Computed values

DFT-r2SCAN predicts that Ba3La3NbO18Ti4 (R3m) has a mean atoms-in-molecules (AIM) basin volume for Ba of 20.1 Å3, a mean atoms-in-molecules (AIM) basin volume for La of 18.3 Å3, a mean atoms-in-molecules (AIM) basin volume for Ti of 6.8 Å3, a mean atoms-in-molecules (AIM) basin volume for Nb of 9.0 Å3 and a mean atoms-in-molecules (AIM) basin volume for O of 12.3 Å3.

r²SCAN+rVV10 predicts that orthorhombic perovskite BaTiO3(100)/t-ZrO2(001) has an ideal work of separation of 1.55 J/m2, a shortest interatomic distance across the interface of 1.92 Å and an interface dipole potential of -0.48 eV.